Calculated properties

Q: What does r²SCAN give for TbFe2Ge2 (terbium iron germanide) (#139)?
A: The shear modulus is 59 GPa and the Young's modulus is 150 GPa.

Q: What does r²SCAN+rVV10 give for cobaltite (CoAsS)?
A: The shear modulus is 123 GPa and the Young's modulus is 290 GPa.

Task: estimate the r²SCAN result for YPt2In5 intermetallic (#71).
Answer: shear modulus 31.7 GPa, Young's modulus 85.7 GPa, Poisson ratio 0.35, density 9.84 g/cm³, hydrostatic bulk modulus 94.8 GPa and universal anisotropy index 0.18

Q: What does r²SCAN+rVV10 give for Cu3In2Ga3P2S6 (#217)?
A: The shear modulus is 36 GPa and the Young's modulus is 94 GPa.

Task: estimate the r²SCAN+U result for ordered Ba0.2Sr0.8FeO3 (#123).
Answer: shear modulus 100 GPa, Young's modulus 250 GPa, Poisson ratio 0.24, density 5.76 g/cm³, hydrostatic bulk modulus 161 GPa and universal anisotropy index 0.08

Task: estimate the r²SCAN+rVV10 result for AgHg2InTe4 (silver mercury indium telluride) (#31).
Answer: shear modulus 13 GPa and Young's modulus 35 GPa

Task: estimate the r²SCAN result for LiVS2 (P63/mmc).
Answer: shear modulus 52 GPa and Young's modulus 122 GPa

Q: What does r²SCAN give for Sc12Pd6Bi intermetallic (#204)?
A: The shear modulus is 25.5 GPa, the Young's modulus is 69.3 GPa, the Poisson ratio is 0.36, the density is 5.68 g/cm³, the hydrostatic bulk modulus is 80.4 GPa and the universal anisotropy index is 0.20.

Task: estimate the r²SCAN result for Mg4Au5Ge (magnesium gold germanide) (#123).
Answer: shear modulus 25.2 GPa, Young's modulus 69.5 GPa, Poisson ratio 0.38, density 10.9 g/cm³, hydrostatic bulk modulus 94.9 GPa and universal anisotropy index 2.7

Q: What does r²SCAN give for NiPd6Ga2 intermetallic (#69)?
A: The shear modulus is 54.3 GPa, the Young's modulus is 147 GPa, the Poisson ratio is 0.36, the density is 10.9 g/cm³, the hydrostatic bulk modulus is 169 GPa and the universal anisotropy index is 1.1.

Task: estimate the r²SCAN+rVV10 result for CsTiO(NO3)3 (#4).
Answer: shear modulus 6 GPa and Young's modulus 17 GPa

Q: What does r²SCAN give for Ca2CuRh3O8 (calcium copper rhodium oxide) (#8)?
A: The shear modulus is 33.8 GPa, the Young's modulus is 93.0 GPa, the Poisson ratio is 0.38, the density is 5.44 g/cm³, the hydrostatic bulk modulus is 116 GPa and the universal anisotropy index is 2.3.

Q: What does r²SCAN+rVV10 give for Y4Te3Se2S2 (C2/m)?
A: The shear modulus is 25 GPa and the Young's modulus is 65 GPa.

Q: What does r²SCAN give for SmNiGe2 (samarium nickel germanide) (#63)?
A: The shear modulus is 52.4 GPa, the Young's modulus is 135 GPa, the Poisson ratio is 0.29, the density is 8.13 g/cm³, the hydrostatic bulk modulus is 108 GPa and the universal anisotropy index is 0.27.

Q: What does r²SCAN give for Li2Nd3In4 intermetallic (#38)?
A: The shear modulus is 28 GPa and the Young's modulus is 71 GPa.

Q: What does r²SCAN give for LaZnAsO (R-3m)?
A: The shear modulus is 47.7 GPa, the Young's modulus is 122 GPa, the Poisson ratio is 0.27, the density is 6.29 g/cm³, the hydrostatic bulk modulus is 89.9 GPa and the universal anisotropy index is 0.14.

Q: What does r²SCAN+rVV10 give for CuAlTe2 (copper aluminum telluride) (#26)?
A: The shear modulus is 26 GPa and the Young's modulus is 69 GPa.

Task: estimate the r²SCAN result for Sr2CaZn2 intermetallic (#127).
Answer: shear modulus 10.4 GPa, Young's modulus 27.5 GPa, Poisson ratio 0.32, density 3.45 g/cm³, hydrostatic bulk modulus 25.0 GPa and universal anisotropy index 0.83

Task: estimate the r²SCAN+U result for La2ZnMnO6 (C2/m).
Answer: shear modulus 48.3 GPa, Young's modulus 133 GPa, Poisson ratio 0.37, density 6.94 g/cm³, hydrostatic bulk modulus 171 GPa and universal anisotropy index 5.8

Q: What does r²SCAN give for Mg2Rh2In intermetallic (#71)?
A: The shear modulus is 34.9 GPa, the Young's modulus is 93.8 GPa, the Poisson ratio is 0.35, the density is 6.90 g/cm³, the hydrostatic bulk modulus is 91.9 GPa and the universal anisotropy index is 2.1.

Task: estimate the r²SCAN result for TiMo3 intermetallic (#71).
Answer: shear modulus 86.3 GPa, Young's modulus 230 GPa, Poisson ratio 0.33, density 8.93 g/cm³, hydrostatic bulk modulus 226 GPa and universal anisotropy index 0.56

Q: What does r²SCAN+rVV10 give for InTaCl3 (indium tantalum chloride) (#148)?
A: The shear modulus is 8 GPa and the Young's modulus is 23 GPa.

Q: What does r²SCAN give for Ca3Cu2Ga9 intermetallic (#71)?
A: The shear modulus is 45.9 GPa, the Young's modulus is 112 GPa, the density is 5.72 g/cm³ and the hydrostatic bulk modulus is 68.0 GPa.

Task: estimate the r²SCAN result for Fe2Ni intermetallic (#62).
Answer: shear modulus 40 GPa and Young's modulus 111 GPa